Ca2Au6GeSi in Pmmn by r2SCAN meta-GGA -> energy above hull 77 meV/atom, cohesive energy 3.79 eV/atom, states at Fermi level 0.29 per eV per atom, unenhanced Sommerfeld coefficient 6.7 mJ/(mol K²), density 10.5 g/cm³, formation energy with spin-orbit coupling -0.486 eV/atom
AgCu3Cr4O12 in Im-3 by r2SCAN+U -> energy above hull 41 meV/atom, states at Fermi level 0.36 per eV per atom, unenhanced Sommerfeld coefficient 16.8 mJ/(mol K²), density 6.13 g/cm³
Ba2PdAuIn4 in Amm2 by r2SCAN meta-GGA -> energy above hull 16 meV/atom, cohesive energy 3.31 eV/atom, states at Fermi level 0.52 per eV per atom, unenhanced Sommerfeld coefficient 9.76 mJ/(mol K²), density 7.65 g/cm³, formation energy with spin-orbit coupling -0.664 eV/atom
ordered W0.5Mo0.5 in Cm by r2SCAN meta-GGA -> energy above hull 11 meV/atom, cohesive energy 6.80 eV/atom, states at Fermi level 0.44 per eV per atom, unenhanced Sommerfeld coefficient 1.04 mJ/(mol K²), density 14.72 g/cm³, formation energy with spin-orbit coupling 0.011 eV/atom
LiCuO in I4/mmm by r2SCAN meta-GGA -> isochoric heat capacity (50 K) 10.8 J/(mol K), isochoric heat capacity (100 K) 24.6 J/(mol K), isochoric heat capacity (200 K) 46.2 J/(mol K), isochoric heat capacity (298 K) 57.9 J/(mol K), isochoric heat capacity (600 K) 69.6 J/(mol K), isochoric heat capacity (1000 K) 72.9 J/(mol K)
BaNi4As2 in Cmmm by r2SCAN meta-GGA -> energy above hull 67 meV/atom, cohesive energy 4.25 eV/atom, states at Fermi level 0.76 per eV per atom, unenhanced Sommerfeld coefficient 12.53 mJ/(mol K²), density 7.24 g/cm³
D022 NbAl3 by PET-OMAD-S (machine-learned potential) -> lowest optical phonon at the zone centre (negative if imaginary) 176.9 cm⁻¹, mean linear thermal expansion coefficient at 300 K 15.21 10⁻⁶/K, thermal expansion coefficient across the c axis at 300 K 13.23 10⁻⁶/K, thermal expansion coefficient along the c axis at 300 K 19.16 10⁻⁶/K, mean Grüneisen parameter at 300 K 2.227, heat capacity at constant pressure at 300 K 91.12 J/(mol K)
Ti6ON in P-31c by r2SCAN meta-GGA -> energy above hull 17 meV/atom, cohesive energy 5.77 eV/atom, states at Fermi level 0.48 per eV per atom, unenhanced Sommerfeld coefficient 9.04 mJ/(mol K²), density 4.84 g/cm³
Ta4Cr3Fe in Pmmm by r2SCAN meta-GGA -> energy above hull 68 meV/atom, cohesive energy 5.83 eV/atom, states at Fermi level 0.61 per eV per atom, unenhanced Sommerfeld coefficient 11.44 mJ/(mol K²), density 13.31 g/cm³, formation energy with spin-orbit coupling 0.031 eV/atom
CsYbS2 in P63/mmc by r2SCAN+rVV10 -> energy above hull 0.0 meV/atom, cohesive energy 4.23 eV/atom, states at Fermi level 0.42 per eV per atom, unenhanced Sommerfeld coefficient 3.96 mJ/(mol K²), density 5.51 g/cm³, formation energy with spin-orbit coupling -1.961 eV/atom
Ni2TiO4 in Fd-3m by harmonic phonons (r2SCAN, with PBEsol+U's Born charges) -> ratio of the lowest phonon gap's upper edge to its lower (1 if there is no gap) by r2SCAN 1.26, zero-point energy by r2SCAN 67.8 meV per atom, vibrational entropy at 298 K by r2SCAN 121.8 J/(mol K), harmonic heat capacity at 298 K by r2SCAN 133.7 J/(mol K)
Ta2V3Mo4 in C2/m by r2SCAN meta-GGA -> energy above hull 92 meV/atom, cohesive energy 5.90 eV/atom, states at Fermi level 0.87 per eV per atom, unenhanced Sommerfeld coefficient 18.45 mJ/(mol K²), density 10.81 g/cm³, formation energy with spin-orbit coupling -0.078 eV/atom